Sc-Au-Ga compound Sc2Au3Ga5 [Cmc21, orthorhombic] / r2SCAN / volume of the conventional unit cell (Z = 4): 714.4 Å³
InGaAsSb [P2221] / PBEsol / unit cell volume: 227.2 Å³ / number of atoms in the cell: 8
Cu-Ga compound CuGa [P-3m1, trigonal] / r2SCAN / volume of the unit cell (Z = 4): 111.5 Å³ / volume per atom: 13.94 Å³
Mg2Co5NiB2 [P4/mbm] / r2SCAN / volume of the unit cell: 210.8 Å³ / number of atoms in the cell: 20